Calculated properties

We ran r2SCAN+rVV10 shifted to the HSE06 gap on NaLuTe2 (R-3m) and found that its long-wavelength index of refraction is 2.58, its electronic dielectric constant is 6.67, its refractive index n (λ = 589 nm) is 2.83, its long-wavelength Δn is 0.165, its double refraction for 589 nm light is 0.267 and its direct-transition absorption onset at α = 1 × 10⁴ cm⁻¹ is 3.22 eV.